Computed values

Y2Fe2CSi2 [C2/m] by PET-OMat-S (machine-learned potential) => volume of the unit cell 215.5 Å³, number of formula units Z 2
rhombohedral Co3 Cu1 Nb2 [R-3m, no. 166] by DFT-PBEsol => unit cell volume (hexagonal axes) 224.8 Å³, number of formula units Z 3, volume per atom 12.49 Å³
hexagonal Mo1 N2 W1 [P-6m2, no. 187] by PET-OMAD-S (machine-learned potential) => unit-cell volume 79.08 Å³, number of formula units Z 2
AcTe2S [Cmcm] by rev-vdW-DF2 => cell volume V (16 atoms) 481.9 Å³, volume per atom 30.12 Å³